Calculated properties

Compound, Space group, Method, Unit cell volume (9 atoms) [Å³]
La-Mg-Ga compound LaMg6Ga2, "P4/mmm, No. 123", r2SCAN meta-GGA, 204.9